[r²SCAN] Rb₂PdC₂ (space group P3̄m1, No. 164): ρ_calc = 3.78 g/cm³, decomposition energy ΔE_d (compound minus competing phases) = -14 meV atom⁻¹, E_coh = 4.21 eV per atom
[r²SCAN] NaBiF6 (space group R-3): ρ_calc = 4.59 g/cm³, decomposition energy ΔE_d (compound minus competing phases) = -92 meV atom⁻¹, E_coh = 3.42 eV per atom